Computed values

Calculations on WCo3AlCu (space group I4/mmm) with HSE06 hybrid DFT (remark: doubtful: it relaxed to a cell whose proportions differ from the given one's by over 8%) yield a volume per atom of 13.0 A^3/atom.
Calculations on Zr4Os2N (space group Fd-3m) with r2SCAN meta-GGA yield a Vzz at the N nucleus of 0.42 ×10²¹ V/m², a quadrupole asymmetry parameter for nitrogen of 0.00, a N quadrupolar coupling constant CQ (absolute value) of 0.207 MHz and a N NQR frequency ν_NQR (highest line) of 0.155 MHz.
With r²SCAN+U, we obtain for V2CoO4 (space group No. 141) a shear modulus of 68 GPa and an elastic modulus (E) of 181 GPa.
With r²SCAN+rVV10, we obtain for Sn2BeF6 (space group No. 15) an effective electron mass at 4° to the a* axis of 0.93 m_0, an electron mass parallel to the b-axis of 0.99 m_0 and a me* (4° from [001]) of 2.7 m_0.
With r2SCAN meta-GGA, we obtain for GaCu3Y3 (space group No. 12) a real part of the dielectric constant at a wavelength of 633 nm of -8.9 and an optical dielectric constant (imaginary part, 633 nm) of 13.
Calculations on Ir2Co3La8 (space group No. 12) with r2SCAN meta-GGA yield a density of states at the Fermi level of 0.66 per eV per atom.
Calculations on P3121 GeO2(10-10) on R-3m RbLuO2(0001) with r²SCAN+rVV10 yield a shortest film–substrate distance of 2.77 Å.
Calculations on ZrTi3 (space group Cmcm) with r2SCAN meta-GGA yield a K0 of 108 GPa.
Calculations on Fm-3m Cs2TeCl6(100) on Fm-3m LiCl(100) with r²SCAN+rVV10 with HSE06 band edges yield a band offset VBM(film) − VBM(substrate) of 1.84 eV and a band offset CBM(film) − CBM(substrate) of -2.87 eV.
Calculations on Ir5Ti (space group No. 65) with DFT (PBEsol) yield a Debye temperature ΘD from the average sound velocity of 445.9 K.
With r²SCAN+U, we obtain for BaSr3Co4O12 (space group P1) a shear modulus of 42.5 GPa, an elastic modulus (E) of 110 GPa, a Poisson's ratio of 0.29, a density ρ of 5.48 g/cm^3, a B of 86.8 GPa and an A^U of 1.6.
Calculations on C19H12INO (space group No. 4) with r²SCAN+rVV10 yield an electron effective mass m* of 7.50 m_0.
With r2SCAN meta-GGA, we obtain for the (310) surface plane of gamma-trititanium pentoxide (space group No. 15) a work function of 3.68 eV.
With r²SCAN+rVV10, we obtain for Sn2SiS4 (space group No. 14) a band gap pressure coefficient of -281 meV/GPa, a calculated slope of Eg versus the natural logarithm of volume of 4.69 eV, a calculated direct band gap deformation potential ∂Eg,dir/∂ln V of 4.07 eV and a B of 16.7 GPa.
Calculations on AuCN (space group P6mm) with r²SCAN and r²SCAN+rVV10 (remark: signs depend on the cell's orientation) yield an ionic part of the EO coefficient r51 of -0.48 pm/V, an ionic part of the EO coefficient r13 of 0.09 pm/V and an ionic part of the EO coefficient r33 of 0.58 pm/V.
With SCAN+rVV10, we obtain for InRh4HfMg2 (space group No. 123) a volume per atom of 15.2 A^3/atom.